DFT results

Cs4NaAu5 [Amm2] by r2SCAN => net magnetic moment 0.00 μB per formula unit
KBeH3 [P63/mmc] by r2SCAN => net magnetic moment 0.00 μB per formula unit